{"formula": "CaMgSnO4", "sg": "Imma", "case": "at 600 K", "xc": "DFT (r2SCAN)", "phononic part of the thermal conductivity [W/m·K]": 4.0, "kL (no isotope scattering) [W/m·K]": 4.0, "lattice thermal conductivity including grain-boundary scattering (100 nm grains) [W/m·K]": 3.3, "phononic thermal diffusivity [mm²/s]": 1.3, "volumetric heat capacity at constant volume [MJ/(m³ K)]": 2.95, "anharmonic phonon linewidth as a percentage of phonon frequency (weighted by heat capacity)": 4.6}
{"formula": "Sr2RhF7", "sg": "P21/c", "case": "(102) surface, ending in 4 F over F, from the bulk band edges", "xc": "DFT (r2SCAN)", "CBM depth below vacuum [eV]": 4.31}
{"formula": "C18H14Te", "sg": "#15", "xc": "r2SCAN+rVV10", "valence-band separation Ev1 − Ev2 [eV]": 0.11}
{"formula": "C9H5Cl3N2O", "sg": "#14", "xc": "r2SCAN+rVV10", "formation enthalpy [eV atom⁻¹]": -0.07}
{"formula": "KZn2BS3Cl2", "sg": "#155", "xc": "DFT-PBEsol", "lowest zone-center optical phonon frequency (negative if imaginary) [cm-1]": -38.07, "mean high-frequency relative permittivity": 3.966, "directionally averaged long-wavelength refractive index": 1.991, "optical birefringence (extraordinary minus ordinary)": -0.285}
{"formula": "Co2ZrGe2", "sg": "#139", "xc": "DFT-PBEsol", "remark": "without LO-TO splitting", "top zone-centre optical mode [cm-1]": 337}
{"formula": "HfVO4", "sg": "#12", "xc": "hybrid DFT (HSE06)", "magnetic moment [μ_B/atom]": 0.17}
{"formula": "CaTe3", "sg": "#123", "xc": "r2SCAN+rVV10", "bulk modulus B0 [GPa]": 48}
{"formula": "KHf6N8", "sg": "#10", "xc": "DFT (r2SCAN)", "formation enthalpy [eV atom⁻¹]": -1.72}
{"formula": "BaMgPdZn2", "sg": "#44", "xc": "DFT (r2SCAN)", "volume-normalized absorption cross section of a small nanosphere in water (400–700 nm) [μm²/μm³]": 26, "volume-normalized absorption cross section of a small nanosphere in water (700–1350 nm) [μm²/μm³]": 3.7}
{"formula": "LaCrSeO6", "sg": "#163", "xc": "r2SCAN+U", "Curie–Weiss temperature [K]": -59}
{"formula": "monoclinic barium bismuthate", "sg": "#12", "xc": "hybrid DFT (HSE06)", "calculated E_gap [eV]": 0.69}